Q: What does r²SCAN+rVV10 give for Sr6TeSe5 [C2/m, no. 12]?
A: The V_zz(Te) is -0.27 ×10²¹ V/m² and the (V_xx − V_yy)/V_zz at the Te site is 0.03.